First-principles data

* intermetallic PdCuAg2 (Pmma): r2SCAN formation enthalpy -0.03 eV atom⁻¹
* intermetallic LaPtAl2 (Cmcm): r2SCAN formation enthalpy -1.02 eV atom⁻¹
* EuBr3·6H2O (P2/c): r²SCAN+rVV10 formation enthalpy -1.24 eV atom⁻¹
* barium mercury cadmium arsenide Ba3Hg2Cd2As4 (P-3m1): HSE06 formation enthalpy -0.74 eV atom⁻¹
* strontium calcium magnesium phosphide SrCaMgP2 (Cmc21): optB88-vdW formation enthalpy -1.26 eV atom⁻¹
* orthorhombic YFeO3: r²SCAN+D3 formation enthalpy -2.85 eV atom⁻¹
* anti-ReO3-type Na3N: HSE06 formation enthalpy 0.33 eV atom⁻¹
* barium bismuth oxide Ba2Bi2O5 (P4/mmm): r2SCAN formation enthalpy -2.04 eV atom⁻¹